formula, symmetry, functional, atomic volume [Å3/atom]
MoZrP, Pnma, DFT (r2SCAN), 16.1
KScTi2O6, Amm2, DFT (LDA), 11.3
ScO2H, Cmc2_1, r2SCAN+rVV10, 10.5
NaCl-type BaO, -, PET-OMAD-S (machine-learned potential), 20.9
NiMo3Te4, P-1, DFT-PBE, 23.2
antiperovskite MgCNi3, -, DFT-PBE, 11.2
tetragonal WBaO4, -, DFT-PBE, 17.4
CdCaO2, I4_1/amd, hybrid DFT (HSE06), 13.4